Simulation summary

At the r2SCAN with HSE06 band edges level, N on S's site in MgZn2S3 [Imm2] (site 2b at 0 0.5 0.23, in the growth that favours it most) shows an E$_{form}$ at the VBM (q = 0) of 2.49 eV and an E$_{form}$ at the VBM (q = -1) of 3.40 eV. At the r2SCAN with HSE06 band edges level, a $\mathrm{Zn_{Te}}$ center in Zn$_2$MoO$_4$(TeO$_3$) [P2$_1$, No. 4] (under the most favorable growth conditions for the defect) shows an E$_{form}$ at the VBM (q = -1) of 6.04 eV and an E$_{form}$ at the VBM (q = -2) of 8.69 eV. At the r2SCAN with HSE06 band edges level, a $\mathrm{Tm_{Y}}$ center in tetragonal Ba$_2$YTaO$_6$ (under the most favorable growth conditions for the defect) (remark: further charges may be stable) shows an E$_{form}$ at the VBM (q = 0) of 0.10 eV. At the r2SCAN+rVV10 with HSE06 band edges level, a $\mathrm{As_{S}}$ center in BaS$_3$ [P$\bar{4}$2$_1$m, No. 113] (2c site at fractional coordinates (0, 0.5, 0.21), growth optimized for forming this defect) shows an E$_{form}$ at the VBM (q = +1) of 0.69 eV, an E$_{form}$ at the VBM (q = 0) of 1.12 eV and an E$_{form}$ at the VBM (q = -1) of 2.40 eV. At the r2SCAN with HSE06 band edges level, a $\mathrm{O_{N}}$ center in LaMg$_2$NbN$_4$ [Pmn2$_1$, No. 31] (4b site (0.22, 0.66, 0.61), under growth conditions most favorable to the defect) (remark: further charges may be stable) shows an E$_{form}$ at the VBM (q = +1) of -1.45 eV, an E$_{form}$ at the VBM (q = 0) of 1.52 eV and an E$_{form}$ at the VBM (q = -1) of 5.16 eV. According to r2SCAN with HSE06 band edges, a $\mathrm{P_{i}}$ center in MgSiP$_2$ [Pna2$_1$, No. 33] (under the most favorable growth conditions for the defect) (remark: further charges may be stable) has an E$_{form}$ at the VBM (q = +3) of 0.48 eV, an E$_{form}$ at the VBM (q = +2) of 0.89 eV, an E$_{form}$ at the VBM (q = +1) of 1.38 eV, an E$_{form}$ at the VBM (q = 0) of 2.40 eV and an E$_{form}$ at the VBM (q = -1) of 3.62 eV. According to r2SCAN+rVV10 with HSE06 band edges, Cu on In's site in Cu2InAlTe4 [I-4] (in the growth that favours it most) has an E$_{form}$ at the VBM (q = 0) of 0.99 eV, an E$_{form}$ at the VBM (q = -1) of 1.14 eV and an E$_{form}$ at the VBM (q = -2) of 1.64 eV. According to r2SCAN with HSE06 band edges, a $\mathrm{V_{O}}$ center in Sr$_3$B$_6$O$_{11}$F$_2$ [P2$_1$, No. 4] (2a (0.31, 0.02, 0.69), allowed μ$_i$ giving the lowest defect ΔH$_f$) (remark: further charges may be stable) has an E$_{form}$ at the VBM (q = +2) of -5.39 eV, an E$_{form}$ at the VBM (q = +1) of -1.46 eV and an E$_{form}$ at the VBM (q = 0) of 1.77 eV. According to r2SCAN with HSE06 band edges, a $\mathrm{Mn_{Ga}}$ center in ordered GaAs$_{0.25}$P$_{0.75}$ [P$\bar{4}$3m, No. 215] (under the most favorable growth conditions for the defect) has an E$_{form}$ at the VBM (q = +2) of 1.74 eV, an E$_{form}$ at the VBM (q = -1) of 1.50 eV and an E$_{form}$ at the VBM (q = -2) of 4.05 eV. According to r2SCAN with HSE06 band edges, a $\mathrm{V_{Ru}}$ center in NaYRuH$_6$ [F$\bar{4}$3m, No. 216] (under the most favorable growth conditions for the defect) has an E$_{form}$ at the VBM (q = +2) of 0.11 eV, an E$_{form}$ at the VBM (q = +1) of 2.99 eV, an E$_{form}$ at the VBM (q = 0) of 4.48 eV and an E$_{form}$ at the VBM (q = -2) of 10.11 eV. At the r2SCAN+rVV10 with HSE06 band edges level, C on Sb's site in InAlSb2 [I-42d] (in the growth that favours it most) shows an E$_{form}$ at the VBM (q = 0) of 2.77 eV and an E$_{form}$ at the VBM (q = -1) of 2.79 eV. According to r2SCAN with HSE06 band edges, a $\mathrm{Li_{Zn}}$ center in ZnSO$_4$ [Pnma, No. 62] (under the most favorable growth conditions for the defect) (remark: further charges may be stable; By its imaginary polar vibration the perfect crystal would distort at 0 K, and these numbers are for the undistorted form) has an E$_{form}$ at the VBM (q = 0) of 1.02 eV and an E$_{form}$ at the VBM (q = -1) of 2.44 eV. According to r2SCAN with HSE06 band edges, a $\mathrm{V_{Ti}}$ center in half-Heusler TiPtGe [F$\bar{4}$3m, No. 216] (under the most favorable growth conditions for the defect) has an E$_{form}$ at the VBM (q = +1) of 2.27 eV, an E$_{form}$ at the VBM (q = 0) of 2.69 eV, an E$_{form}$ at the VBM (q = -1) of 3.19 eV, an E$_{form}$ at the VBM (q = -2) of 3.78 eV, an E$_{form}$ at the VBM (q = -3) of 4.51 eV and an E$_{form}$ at the VBM (q = -4) of 5.33 eV. According to r2SCAN+rVV10 with HSE06 band edges, a $\mathrm{In_{Sn}}$ center in ZrSnS$_3$ [Pnma, No. 62] (under the most favorable growth conditions for the defect) has an E$_{form}$ at the VBM (q = +1) of 0.26 eV, an E$_{form}$ at the VBM (q = 0) of 0.87 eV and an E$_{form}$ at the VBM (q = -1) of 1.61 eV. According to r2SCAN with HSE06 band edges, Pr on Mg's site in MgCoBO4 [Pnma] (in the growth that favours it most) has an E$_{form}$ at the VBM (q = +1) of 0.60 eV and an E$_{form}$ at the VBM (q = 0) of 3.87 eV. At the r2SCAN with HSE06 band edges level, a $\mathrm{Si_{Mg}}$ center in high-temperature clinoenstatite (MgSiO$_3$) [C2/c, No. 15] (Wyckoff site 4e at 0, 0.1, 0.25, growth conditions giving the lowest defect formation energy) (remark: further charges may be stable) shows an E$_{form}$ at the VBM (q = +2) of -5.03 eV and an E$_{form}$ at the VBM (q = 0) of 4.13 eV. At the r2SCAN with HSE06 band edges level, a $\mathrm{S_{Se}}$ center in Cu$_2$ZnGeSe$_2$S$_2$ [Pmn2$_1$, No. 31] (under the most favorable growth conditions for the defect) shows an E$_{form}$ at the VBM (q = 0) of 0.01 eV. At the r2SCAN with HSE06 band edges level, a $\mathrm{V_{O}}$ center in BiSc(BO$_3$)$_2$ [R$\bar{3}$, No. 148] (under the most favorable growth conditions for the defect) (remark: further charges may be stable) shows an E$_{form}$ at the VBM (q = +2) of -2.73 eV, an E$_{form}$ at the VBM (q = +1) of 0.77 eV and an E$_{form}$ at the VBM (q = 0) of 3.72 eV. According to r2SCAN+rVV10 with HSE06 band edges, a $\mathrm{Hf_{i}}$ center in 1T-HfS$_2$ (under the most favorable growth conditions for the defect) (remark: further charges may be stable) has an E$_{form}$ at the VBM (q = +4) of -4.87 eV and an E$_{form}$ at the VBM (q = +3) of -3.63 eV. At the r2SCAN with HSE06 band edges level, a $\mathrm{Mg_{Cu}}$ center in CuBSeS [Cc, No. 9] (under the most favorable growth conditions for the defect) shows an E$_{form}$ at the VBM (q = +1) of 0.63 eV and an E$_{form}$ at the VBM (q = -1) of 4.51 eV. According to r2SCAN+rVV10 with HSE06 band edges, a $\mathrm{Zr_{i}}$ center in ZrMo$_2$O$_8$ [C2/m, No. 12] (under the most favorable growth conditions for the defect) has an E$_{form}$ at the VBM (q = +4) of -7.88 eV, an E$_{form}$ at the VBM (q = +3) of -5.00 eV and an E$_{form}$ at the VBM (q = +1) of 1.77 eV. According to r2SCAN with HSE06 band edges, a $\mathrm{V_{Se}}$ center in Mg$_3$SeS$_2$ [Immm, No. 71] (under the most favorable growth conditions for the defect) (remark: further charges may be stable) has an E$_{form}$ at the VBM (q = +2) of -2.70 eV, an E$_{form}$ at the VBM (q = +1) of -0.85 eV and an E$_{form}$ at the VBM (q = 0) of 1.46 eV. According to r2SCAN with HSE06 band edges, a $\mathrm{Si_{Al}}$ center in chalcopyrite AgAlSe$_2$ (under the most favorable growth conditions for the defect) has an E$_{form}$ at the VBM (q = +1) of -0.61 eV, an E$_{form}$ at the VBM (q = 0) of 1.61 eV and an E$_{form}$ at the VBM (q = -1) of 3.58 eV. At the r2SCAN with HSE06 band edges level, a $\mathrm{V_{N}}$ center in Al$_6$C$_3$N$_2$ [R$\bar{3}$m, No. 166] (under the most favorable growth conditions for the defect) (remark: further charges may be stable) shows an E$_{form}$ at the VBM (q = +1) of 0.90 eV.